Simulation summary

We ran r²SCAN+rVV10 on TlPdBr3 in C2/c and found that its effective mass of electrons is 0.62 mₑ.